BLYP run on TaWMo2Ge4Si4 in Imm2 finished: N(E) within ~0.4 eV of E_F = 0.282 states/eV per atom